{"formula": "C13H11N3O2Os", "sg": "P-1", "xc": "r2SCAN+rVV10 shifted to the HSE06 gap", "photon energy at which the direct absorption coefficient reaches 1 μm⁻¹ [eV]": 3.11, "theoretical offset of the absorption onset above the band gap [eV]": 0.07, "photon energy at which the direct absorption coefficient reaches 10 μm⁻¹ [eV]": 3.13, "α_direct at λ = 589 nm [per μm]": 0.00, "photovoltaic efficiency limit of a 0.5 μm film from direct optical transitions [%]": 3.3}
{"formula": "KMnClF2", "sg": "P4/mmm", "xc": "r2SCAN+U shifted to the HSE06 gap", "photon energy at which the direct absorption coefficient reaches 1 μm⁻¹ [eV]": 6.24, "theoretical offset of the absorption onset above the band gap [eV]": 0.87, "photon energy at which the direct absorption coefficient reaches 10 μm⁻¹ [eV]": 6.76, "α_direct at λ = 589 nm [per μm]": 0.00, "photovoltaic efficiency limit of a 0.5 μm film from direct optical transitions [%]": 0.0}
{"formula": "C10H12N2O5S", "sg": "P21", "xc": "r2SCAN+rVV10 shifted to the HSE06 gap", "photon energy at which the direct absorption coefficient reaches 1 μm⁻¹ [eV]": 5.07, "theoretical offset of the absorption onset above the band gap [eV]": 0.14, "photon energy at which the direct absorption coefficient reaches 10 μm⁻¹ [eV]": 5.12, "α_direct at λ = 589 nm [per μm]": 0.00, "photovoltaic efficiency limit of a 0.5 μm film from direct optical transitions [%]": 0.0}
{"formula": "Rb2CuGeCl5", "sg": "Cmc21", "xc": "r2SCAN+rVV10 shifted to the HSE06 gap", "photon energy at which the direct absorption coefficient reaches 1 μm⁻¹ [eV]": 3.60, "theoretical offset of the absorption onset above the band gap [eV]": 0.74, "photon energy at which the direct absorption coefficient reaches 10 μm⁻¹ [eV]": 4.90, "α_direct at λ = 589 nm [per μm]": 0.00, "photovoltaic efficiency limit of a 0.5 μm film from direct optical transitions [%]": 0.9}
{"formula": "thallium silver chromium chloride Tl2AgCrCl6", "sg": "C2/m", "xc": "r2SCAN+U+rVV10 shifted to the HSE06 gap", "photon energy at which the direct absorption coefficient reaches 1 μm⁻¹ [eV]": 3.02, "theoretical offset of the absorption onset above the band gap [eV]": 0.05, "photon energy at which the direct absorption coefficient reaches 10 μm⁻¹ [eV]": 3.22, "α_direct at λ = 589 nm [per μm]": 0.00, "photovoltaic efficiency limit of a 0.5 μm film from direct optical transitions [%]": 4.4}
{"formula": "YCrO4F", "sg": "C2/m", "xc": "r2SCAN shifted to the HSE06 gap", "photon energy at which the direct absorption coefficient reaches 1 μm⁻¹ [eV]": 4.01, "theoretical offset of the absorption onset above the band gap [eV]": 0.22, "photon energy at which the direct absorption coefficient reaches 10 μm⁻¹ [eV]": 4.13, "α_direct at λ = 589 nm [per μm]": 0.00, "photovoltaic efficiency limit of a 0.5 μm film from direct optical transitions [%]": 0.0}
{"formula": "lithium lanthanum gold oxide LiLa4AuO8", "sg": "Cmmm", "xc": "r2SCAN shifted to the HSE06 gap", "photon energy at which the direct absorption coefficient reaches 1 μm⁻¹ [eV]": 4.07, "theoretical offset of the absorption onset above the band gap [eV]": 0.70, "photon energy at which the direct absorption coefficient reaches 10 μm⁻¹ [eV]": 5.09, "α_direct at λ = 589 nm [per μm]": 0.00, "photovoltaic efficiency limit of a 0.5 μm film from direct optical transitions [%]": 0.4}
{"formula": "C16H19BrN2O2", "sg": "P21", "xc": "r2SCAN+rVV10 shifted to the HSE06 gap", "photon energy at which the direct absorption coefficient reaches 1 μm⁻¹ [eV]": 5.12, "theoretical offset of the absorption onset above the band gap [eV]": 0.92, "photon energy at which the direct absorption coefficient reaches 10 μm⁻¹ [eV]": 5.21, "α_direct at λ = 589 nm [per μm]": 0.00, "photovoltaic efficiency limit of a 0.5 μm film from direct optical transitions [%]": 0.0}